Simulation summary

## Cu2ZnO4 (R3m)
r2SCAN results
average on-site harmonic force constant for copper: 257 N/m
average on-site harmonic force constant for zinc: 179 N/m
average on-site harmonic force constant for oxygen: 179 N/m